Calculated properties

Mg2VWO6 (space group P1) by r²SCAN+U -> C45 -3.4 GPa, C46 -1.6 GPa, C56 -4.6 GPa
Mo<sub>3</sub>Ga<sub>2</sub>O<sub>12</sub> (space group Pbcn, no. 60) by DFT-r2SCAN -> electron effective mass m<sub>n</sub>* (density of states) 9.1 m₀, conduction band effective density of states N<sub>c</sub> at 300 K 6.9e+20 cm^-3, energy distance from the lowest conduction band to the next 0.00 eV, effective mass of holes 5.8 m₀, hole density-of-states effective mass 4.5 m₀, effective density of states at the valence band edge at 300 K 2.4e+20 cm^-3